Calculated properties

YAuTe2 in P3m1, #156 was studied in r²SCAN+rVV10, where its magnetic moment equals 0.00 μB per formula unit.
InGa3O6 in P-1, #2 was studied in r²SCAN, where its total spin moment equals 0.00 μB per formula unit.
Ti2AgGa in P4/mmm, #123 was studied in r²SCAN, where its net moment equals 0.00 μB/formula unit.
Sr5B2C4 in P4/m, #83 was studied in r²SCAN+rVV10, where its net moment per formula unit equals 0.19 μB.